{"compound": "amorphous Al₂MgO₄", "system": "H in an interstitial position", "method": "HSE06", "remark": "this method missed its lab check; a learned potential made the glass; only 3 of 6 sites gave a value", "standard deviation over sites of the vertical level above valence band (charge 0 to +1) [eV]": 1.96}
{"compound": "Ti3NbO8", "space_group": "P2/m", "method": "r2SCAN+U", "volume [Å³/atom]": 10.8}
{"compound": "In₃Ga₃P₄As₂", "space_group": "#1", "system": "Sn at the As position (site 1 of 2), 1 in 6", "method": "HSE06", "calculated gap between filled and empty levels [eV]": 0.000}
{"compound": "CuP₂O₆", "space_group": "#15", "method": "r2SCAN", "shear modulus [GPa]": 13.4, "Young's modulus [GPa]": 35.6, "Poisson ratio": 0.32, "density [g/cm³]": 2.84, "hydrostatic bulk modulus [GPa]": 32.1, "universal anisotropy index": 51}
{"compound": "Rh₄SiAs₃", "space_group": "#6", "method": "r2SCAN", "permittivity at 633 nm (ε1)": 14, "permittivity at 633 nm (ε2)": 21}
{"compound": "high-temperature hexagonal BaAl₂O₄", "system": "-1.2% uniaxial strain along [0001]", "method": "MS2", "energy relative to the unstrained cell [meV/atom]": 1.382, "uniaxial stress, positive in tension [GPa]": -2.425}
{"compound": "CaZnGa", "space_group": "#62", "method": "r2SCAN", "remark": "metallic, and in good metals electrons carry most of the heat", "bulk over shear modulus": 1.38, "longitudinal sound speed [km/s]": 4.82, "transverse sound speed [km/s]": 2.93, "mean sound speed [km/s]": 3.23, "Debye temperature [K]": 351, "minimum lattice thermal conductivity [W/(m K)]": 0.79}
{"compound": "Ag₂CuGaSe₄", "space_group": "#82", "method": "r2SCAN", "colour CIELAB (L*)": 30, "colour CIELAB (a*)": 25, "colour CIELAB (b*)": -23, "colour CIELAB (C*)": 34}
{"compound": "RbTbS₂(101̄4)/Nb₂O₅(100) interface", "method": "r2SCAN+rVV10", "work of separation [J/m²]": 0.70, "shortest distance across [Å]": 2.36, "interface dipole [eV]": -0.98}
{"compound": "Zr₃Te(100)/AlAs(100) interface, coincidence cell 2", "method": "r2SCAN+rVV10", "shortest distance across [Å]": 2.59, "interface dipole [eV]": -2.66}
{"compound": "KCuFe₂S₄", "space_group": "#9", "method": "r2SCAN", "density [g/cm³]": 3.00, "cohesive energy [eV/atom]": 3.99}
{"compound": "BaMo₂(P₂O₇)₂", "space_group": "#15", "method": "HSE06", "sizes of the largest moments within atomic spheres (Mo) [μB]": 1.77}
{"compound": "USbAsO6", "space_group": "Cm", "system": "sheet, 2 layers", "method": "r2SCAN+D3(BJ)-ATM", "cleavage energy [J/m2]": 0.49}
{"compound": "Ti₂Ge", "space_group": "#129", "system": "Zr at the Ti position (5-fold site), 1 in 16", "method": "AM05", "density of states within about 0.4 eV of the Fermi level [states/eV per atom]": 0.874}
{"compound": "Mg8CuZn4", "space_group": "I4/m", "method": "r2SCAN", "formation energy [eV/atom]": -0.02}
{"compound": "TiSnF₆", "space_group": "#15", "method": "r2SCAN", "shear modulus [GPa]": 15.5, "Young's modulus [GPa]": 34.9, "Poisson ratio": 0.13, "density [g/cm³]": 3.96, "hydrostatic bulk modulus [GPa]": 14.8, "universal anisotropy index": 4.8}
{"compound": "AgAlSeS", "space_group": "Cc", "system": "F on S's site, in the growth that favours it most", "method": "r2SCAN with HSE06 band edges", "formation energy with Fermi level in mid gap [eV]": 1.62}
{"compound": "Ag₂VF₆", "space_group": "#136", "method": "r2SCAN+U", "gap slope with pressure [meV/GPa]": -43.9, "calculated gap slope with log volume [eV]": 2.34, "calculated least direct gap slope with log volume [eV]": 2.43, "log moment slope with log volume": -0.17, "hydrostatic bulk modulus [GPa]": 53.4}
{"compound": "Pb₂NiUS₅", "space_group": "#36", "method": "r2SCAN", "nearest neighbours (Ni–S) [Å]": 2.27, "nearest neighbours (U–S) [Å]": 2.66, "nearest neighbours (Pb–S) [Å]": 2.86}
{"compound": "calcite-type GaBO₃", "system": "temperature: 300, grain: 20", "method": "r2SCAN", "lattice thermal conductivity in its best direction at 300 K by the Boltzmann equation in r2SCAN [W/(m K)]": 17.52, "mean lattice thermal conductivity with one isotope of each element at 300 K by the Boltzmann equation in r2SCAN [W/(m K)]": 17.45, "share of the heat-carrying phonons' scattering that is by four-phonon collisions at 300 K by the Boltzmann equation in r2SCAN [%]": 2.9, "free path beyond which half of the heat is carried at 300 K by the Boltzmann equation in r2SCAN [nm]": 38.8, "lattice thermal conductivity along a at 300 K by the Boltzmann equation in r2SCAN [W/(m K)]": 16.91, "lattice thermal conductivity along b at 300 K by the Boltzmann equation in r2SCAN [W/(m K)]": 16.91}
{"compound": "Hf₀.₆Si₀.₄O₁.₇₁N₀.₁₉/4H-SiC heterojunction", "method": "r2SCAN with hybrid band edges", "remark": "a learned potential made the glass", "hole barrier [eV]": 1.764}
{"compound": "Cd₄OS₃(110) slab", "space_group": "#31", "method": "r2SCAN+rVV10", "surface ionization energy [eV]": 6.56}
{"compound": "Zr2RhZn", "space_group": "Amm2", "method": "r2SCAN", "states at the Fermi level [per eV per atom]": 0.70}
{"compound": "SrY₂F₈", "space_group": "#12", "system": "positive charge carriers (holes)", "method": "HSE06 + SOC", "remark": "The holes are so heavy that they may hop rather than move in bands, which the calculation assumes", "Seebeck coefficient at 900 K (doping 1e+18 per cm³) [μV/K]": 870, "Seebeck coefficient at 900 K (doping 1e+19 per cm³) [μV/K]": 672, "Seebeck coefficient at 900 K (doping 1e+20 per cm³) [μV/K]": 474, "Seebeck coefficient at 900 K (doping 1e+21 per cm³) [μV/K]": 278}